| formula | space group | method | remark | result |
|---|---|---|---|---|
| H₄La₄S₂SeTe | C2/m, #12 | HSE12 | - | volume of the conventional unit cell 468.3 Å³; number of formula units Z 2 |
| N₂TaW | P-3m1, #164 | PBE | - | volume of the conventional unit cell (4 atoms) 42.11 Å³ |
| Ir₄MoTi₃ | R-3m, #166 | MACE-MPA-0 (machine-learned potential) | - | volume of the conventional unit cell (hexagonal axes, 24 atoms) 365.1 Å³ |
| W2N3 | R-3c | r²SCAN | - | volume of the conventional unit cell (hexagonal axes, Z = 12) 646.8 Å³; volume per atom 10.78 Å³ |
| CoLi₂₄Nb₇O₃₂ | Cm, #8 | HSEsol | - | volume of the conventional unit cell (Z = 2) 1137 Å³ |
| BBi₃O₉Te | P6₃, #173 | BEEF-vdW | - | volume of the conventional unit cell (Z = 2) 413.6 Å³ |
| CuRhSnTi | F-43m, #216 | MACE-MPA-0 (machine-learned potential) | - | volume of the conventional unit cell 252.5 Å³; number of atoms in the cell 16 |
| beta-HNi | - | PBEsol | - | volume of the conventional unit cell (8 atoms) 49.60 Å³ |
| Ba₃O₉Ti₂Zr | P4mm, #99 | MACE-MPA-0+D3(BJ) (machine-learned potential) | - | volume of the conventional unit cell 205.4 Å³; number of formula units Z 1 |
| GaNbO₄ | F-43m, #216 | optB88-vdW | - | volume of the conventional unit cell 619.1 Å³; number of formula units Z 4 |
| BGaNSb | Pmc2₁, #26 | PET-OMat-S (machine-learned potential) | - | volume of the conventional unit cell 136.0 Å³; number of formula units Z 2 |
| BBe₂F₂NaO₃ | Cc, #9 | r2SCAN+rVV10 | - | volume of the conventional unit cell (36 atoms) 468.0 Å³; volume per atom 13.00 Å³ |
| BV | P2₁/m, #11 | PBEsol | doubtful: it relaxed to a cell whose proportions differ from the given one's by over 8% | volume of the conventional unit cell (4 atoms) 35.41 Å³; volume per atom 8.852 Å³ |
| O₅TaV | Pmm2, #25 | PBEsol+U | - | volume of the conventional unit cell (Z = 2) 180.1 Å³ |
| Cd₆FeO₈ | I4/mmm, #139 | r2SCAN+U | - | volume of the conventional unit cell 400.2 Å³; number of formula units Z 2 |
| hcp Ti | - | SCAN | - | volume of the conventional unit cell (2 atoms) 34.43 Å³; volume per atom 17.21 Å³ |
| Ga2Te5 | Cmc21 | BEEF-vdW | - | volume of the conventional unit cell (28 atoms) 1004 Å³ |
| O₈SrTiV₂ | P-3m1, #164 | r²SCAN | - | volume of the conventional unit cell (12 atoms) 175.8 Å³ |
| CrHf₆Mn₈V | I4/mmm, #139 | r²SCAN | doubtful | volume of the conventional unit cell (Z = 2) 513.6 Å³ |
| cubic LiSbZn | - | LDA | - | volume of the conventional unit cell (12 atoms) 239.5 Å³ |
| C₄Ta₂TiV | P2/m, #10 | HSE06 | - | volume of the conventional unit cell 81.59 Å³; number of formula units Z 1 |
| KLaSi₄ | Pmmm, #47 | PET-MAD-S 1.6 (machine-learned potential) | - | volume of the conventional unit cell 157.8 Å³; number of atoms in the cell 6 |
| O₅Ta₂ | Pnma, #62 | PET-OMat-S (machine-learned potential) | - | volume of the conventional unit cell 402.3 Å³; number of formula units Z 4; volume per atom 14.37 Å³ |
| CaPRbS₄ | P2₁/m, #11 | r²SCAN | - | volume of the conventional unit cell (Z = 2) 367.5 Å³; volume per atom 26.25 Å³ |
| TeYb | Fm-3m, #225 | MACE-MPA-0 (machine-learned potential) | - | volume of the conventional unit cell 254.6 Å³; number of formula units Z 4 |
| CdKO₂Rb | I4mm, #107 | r²SCAN | - | volume of the conventional unit cell 229.9 Å³; number of formula units Z 2 |
| K₂NbO₆Ta | P4/mmm, #123 | r²SCAN | - | volume of the conventional unit cell 127.3 Å³; number of formula units Z 1 |
| HfTiCo2Ir2Ga2 | P-4m2 | r²SCAN | - | volume of the conventional unit cell 113.5 Å³; number of formula units Z 1; volume per atom 14.19 Å³ |
| TiSn2 | Fddd | PET-OMAD-S (machine-learned potential) | - | volume of the conventional unit cell 1036 Å³; number of formula units Z 16 |
| AsCs₂PSr₂ | P4mm, #99 | LAK | - | volume of the conventional unit cell 244.9 Å³; number of atoms in the cell 6 |
| WMoSiN | Pmm2 | optB88-vdW | - | volume of the conventional unit cell 51.93 Å³; number of atoms in the cell 4 |
| Ba₂CuIr | R3m, #160 | r²SCAN | - | volume of the conventional unit cell (hexagonal axes, Z = 3) 424.6 Å³ |